DFT results

NbAl2RbO6 (P-31m) was studied in r2SCAN+rVV10, where its total spin moment equals 0.00 μB per formula unit.
Cd16Hg16O31Se (Cm) was studied in r2SCANh, where its total spin moment equals 0.00 μB per formula unit.